Computed values

Crystal  Symmetry  Case  Theory  Result
TiS3  P2_1/m, #11  Ti-site Co, 25% Co-doped  PBEsol+DMFT  largest lasting moment of a d shell in the paramagnet 0.255 μB; largest instantaneous moment of a d shell 1.452 μB
Ni2Pt3Ag  P-3m1  -  r²SCAN  states at the Fermi level 0.62 per eV per atom